compound, space group, functional, remark, energy of formation [eV per atom]
Ge3Se, "Cmcm, no. 63", WC, doubtful: it includes the strain energy of another functional's geometry, 0.1
Ba5N5Nb, "Pbcm, no. 57", r²SCAN, -, -1.0